Calculated properties

Crystal; Symmetry; Theory; Remark; Result
infinite-layer SrFeO2; #123; r2SCANh; -; "r2SCANh band gap 1.42 eV; offset of the lowest direct bandgap above the fundamental bandgap with the r2SCANh hybrid functional 0.43 eV"
Li2TaSbO6; #2; r2SCAN meta-GGA; without LO-TO splitting; highest phonon wavenumber at q = 0 (without LO–TO splitting) 769 1/cm